DFT results

Calculations on MgZnO2 (I41/amd) with rigid-ion Morse (force field) yield a unit-cell volume of 148.6 Å³ and a number of atoms in the cell of 16.

Calculations on alpha-GeSe (Pnma) with HSE06+D3 (remark: D3 may have made this false) yield a unit-cell volume of 185.8 Å³ and a number of formula units Z of 4.

Calculations on cubic CrZn7 (Fm-3m) with r²SCAN yield a unit-cell volume of 452.5 Å³, a number of atoms in the cell of 32 and a volume per atom of 14.14 Å³.

Calculations on tetragonal HfRu2Ga (P4/mmm) with LDA yield a unit-cell volume of 58.11 Å³ and a number of formula units Z of 1.

Calculations on tetragonal Ru2Ni4Al3Ge3 (I4/mmm) with SOGGA yield a unit-cell volume of 295.1 Å³ and a number of atoms in the cell of 24.

With r²SCAN, we obtain for rhombohedral LiPbF3 (R3c) a unit-cell volume (hexagonal axes, 30 atoms) of 368.1 Å³.

Calculations on orthorhombic LaBeZrN3 (Cmcm) with PBE yield a unit-cell volume (24 atoms) of 304.3 Å³.

Calculations on rhombohedral Ba4Au3 (R-3m) with r2SCAN+rVV10 yield a unit-cell volume (hexagonal axes, Z = 3) of 739.6 Å³.

Calculations on monoclinic Ca3Tl4Al2 (C2/m) with r2SCAN+rVV10 yield a unit-cell volume of 466.4 Å³ and a number of formula units Z of 2.

Calculations on CGe4Si7 (Cm) with r²SCAN yield a unit-cell volume (Z = 2) of 457.4 Å³.

Calculations on GeBiTe2 (R-3m) with PBE yield a unit-cell volume (hexagonal axes, 12 atoms) of 366.5 Å³.

With AM05, we obtain for tetragonal FeV2InN (P4/mmm) a unit-cell volume of 60.79 Å³ and a number of atoms in the cell of 5.

With r2SCAN+rVV10, we obtain for hexagonal TiRuP (P-62m) a unit-cell volume (Z = 3) of 122.1 Å³.

Calculations on monoclinic Li2TaNbO6 (C2/m) with LDA yield a unit-cell volume (40 atoms) of 456.2 Å³.

With Stillinger-Weber (force field), we obtain for Cd3HgZn3Se7 (R3m) a unit-cell volume (hexagonal axes) of 1070 Å³ and a number of atoms in the cell of 42.

Calculations on monoclinic Au2InSb (P2_1/m) with PET-MAD-S 1.6 (machine-learned potential) yield a unit-cell volume of 178.1 Å³, a number of formula units Z of 2 and a volume per atom of 22.26 Å³.